| Crystal | Symmetry | Functional | Result |
|---|---|---|---|
| Zn3Cd2S2Te3 | Cm | r2SCAN | cell volume (20 atoms) 541.1 Å³ |
| Be2CdHgTe4 | I-4, tetragonal | PBEsol | cell volume 437.3 Å³; number of atoms in the cell 16 |
| CsRbPdS2 | Imm2 | r2SCAN | unit cell volume (10 atoms) 280.6 Å³ |
| Nb4Au | C2/m, monoclinic | HSE06 | unit-cell volume (10 atoms) 176.4 Å³ |
| SnSe (tin(II) selenide) | I4/mmm, tetragonal | rev-vdW-DF2 | unit cell volume (Z = 2) 108.9 Å³; volume per atom 27.22 Å³ |
| Ba4Hg | I4/m, tetragonal | PET-OMat-S (machine-learned potential) | unit-cell volume (10 atoms) 525.7 Å³ |
| CsRb2Bi2Br9 | P-3m1, trigonal | r2SCAN+rVV10 | volume of the conventional unit cell 520.4 Å³; number of atoms in the cell 14 |
| Rb2PbCd2Te4 | C2/m, monoclinic | r2SCAN | unit cell volume (18 atoms) 675.6 Å³ |
| SrGaSi | P6_3/mmc, hexagonal | r2SCAN | unit cell volume 286.6 Å³; number of atoms in the cell 12; volume per atom 23.88 Å³ |
| Mg2AlNbO6 | Fm-3m | HSE06 | volume of the unit cell 428.3 Å³; number of formula units Z 4 |
| Ag2MgGeSe2Te2 | C2 | r2SCAN | unit cell volume 460.7 Å³; number of formula units Z 2 |
| NaBiSeTe | P3m1, trigonal | AM05 | unit-cell volume 146.0 Å³; number of atoms in the cell 4 |